With r2SCAN+U, we obtain for beta-Cu5O8Se2Cl2 a cell volume V of 485.2 Å³ and a number of atoms in the cell of 34. Calculations on MoMnBa2O6 [Fm-3m, no. 225] with MACE-MPA-0 (machine-learned potential) yield a cell volume V (40 atoms) of 578.7 Å³. With r²SCAN, we obtain for Al4Ta11 [P2/m, no. 10] a cell volume V of 519.3 Å³ and a number of atoms in the cell of 30. With optB88-vdW, we obtain for SnW3Se6Te2 [P-6m2, no. 187] a cell volume V of 290.6 Å³ and a number of atoms in the cell of 12.